DFT results

## rhombohedral aluminum carbide, [0001], [11-20] shear strain component = +3.6%
DFT-r2SCAN results
ΔE vs. the undeformed cell: 5.381 meV atom⁻¹
σ_shear: 4.175 GPa

## MgIr7 (Fm-3m)
DFT-r2SCAN results
magnetic moment per atom: 0.00 μB/atom